## monoclinic PdTeI2 (#11)
r²SCAN+D3(BJ) results
remark: doubtful: this method may have relaxed the cell to another structure than the given one
minimum distance from Pd to its nearest neighbors: 2.608 Å
longest Pd–neighbour distance in the first coordination sphere: 2.843 Å